Computed values

MnBaAsCl (#8) by rev-vdW-DF2 -> largest single-site spin moment (m_max) 4.010 μ_B
Al2GaN3 (#156), neutral missing aluminum atom (VAl) (site 1 of 2), periodic cell with 24 atoms by DFT (r2SCAN) -> largest single-site spin moment (m_max) 0.542 μ_B
VS (Cmcm), on the lattice of VSe by DFT-PBEsol -> largest single-site spin moment (m_max) 2.189 μ_B
NbTi2TaO8 (#47) by hybrid DFT (HSE06) -> largest single-site spin moment (m_max) 0.624 μ_B
Zn3CuO4 (#44) by DFT-PBEsol -> largest single-site spin moment (m_max) 0.574 μ_B
CrCsS2 (11-20) surface (#166), 3.7 Å thick film by hybrid DFT (HSE06) -> largest single-site spin moment (m_max) 2.842 μ_B
CoFe (#221), same cell size and shape as TiCo by DFT-PBE -> largest single-site spin moment (m_max) 2.948 μ_B; vs measured: unstrained CoFe (Pm-3m): ordered moment = 2.9 μB (for Fe)
Sn2MnCa2O7 (#113) by PBE+U -> largest single-site spin moment (m_max) 4.560 μ_B